[DFT (r2SCAN)] Fe2AlB2 MAB phase: C11 = 470 GPa, C12 = 127 GPa, C13 = 130 GPa, C22 = 428 GPa, C23 = 125 GPa, C33 = 421 GPa
[DFT (r2SCAN)] monoclinic Sr2VO3(PO4) (Cm): C46 = 26.1 GPa
[r²SCAN+rVV10 and r²SCAN] monoclinic Ag2In2TeS3 (C2): C44 = 17.8 GPa, C55 = 12.3 GPa, C66 = 20.5 GPa, C15 = -6.9 GPa, C25 = 0.2 GPa, C35 = 4.7 GPa
[DFT (r2SCAN)] tetragonal Ba2ZnN2 (I4/mmm), at 300 K: median mean free path of heat carriers = 8.0 nm, median speed of heat-carrying phonons = 2.2 km/s, median heat-carrier lifetime = 4.1 ps
[r²SCAN+rVV10] BiInS2 (P21/m): ε″ (interband, 0.5 eV) = 0.03, ε″ (interband, 0.75 eV) = 0.05, ε″ (interband, 1 eV) = 2.5, ε″ (interband, 1.25 eV) = 2.7, ε″ (interband, 1.5 eV) = 2.5, ε″ (interband, 2 eV) = 4.8
[r²SCAN with HSE06 band edges] M-YTaO4 (C2/c), W on Ta's site (remark: further charges may be stable): number of unpaired electrons (q = +1) = 0.00, number of unpaired electrons (q = 0) = 1, number of unpaired electrons (q = -1) = 2, number of unpaired electrons (q = -3) = 0.00
[DFT (r2SCAN)] tetragonal Fe3AlSi2 (P4/mmm): square root of the per-axis mean-square displacement (MSD) of Fe at 298 K = 0.053 Å, square root of the per-axis mean-square displacement (MSD) of Al at 298 K = 0.058 Å, square root of the per-axis mean-square displacement (MSD) of Si at 298 K = 0.059 Å
[DFT (r2SCAN)] trigonal ThAg2P2 (P-3m1), at 600 K: lattice thermal conductivity κL = 1.2 W/mK, lattice contribution to thermal conductivity in the isotopically pure limit = 1.2 W/mK, κ_lat (grain size 100 nm) = 1.0 W/mK, thermal diffusivity of the lattice = 0.63 mm²/s, constant-volume heat capacity = 1.94 MJ/(m³ K), anharmonic linewidth/frequency (heat-capacity-weighted, %) = 5.9
[r²SCAN+rVV10 with dielectric-dependent hybrid r²SCAN band edges] I-42d ZnSnAs2(110) on P-4m2 InGaP2(112) [zincblende (110)], fit 3 (remark: not checked against measurements): valence-band edge of ZnSnAs2 above that of InGaP2 = 0.51 eV, conduction-band edge of ZnSnAs2 above that of InGaP2 = -0.76 eV
[DFT (r2SCAN)] MgIn2N2 (R-3m), (0001) surface, ending in In over N, from the bulk band edges: surface IP = 5.18 eV
[DFT (r2SCAN)] orthorhombic NbIrZn2 (Pmmn): magnitude of e²qQ/h at the Zn site = 18.4 MHz, highest ν_NQR(Zn) = 5.16 MHz
[hybrid DFT (HSE06)] tausonite (STO), Ru dopant on a Sr site (Ru_Sr) (remark: The perfect crystal gains by a distortion that a defect or a carrier set off in the larger supercell, so it is probably unstable at 0 K, and these numbers are for the undistorted form): ZPL position for electron capture by a center of charge +2 = 1.69 eV, Franck-Condon shift dFC for capture of an electron by a center of charge +2 = 0.95 eV, avg. phonon energy (e⁻ capture at q = +2) = 73 meV, classical nonradiative multiphonon (NMP) barrier for electron capture in charge state +2 = 0.14 eV, photoluminescence peak energy for radiative recombination of a conduction-band electron with the defect in charge state +2 = 0.74 eV, free-to-bound emission linewidth at 300 K (electron capture in charge state +2) = 0.66 eV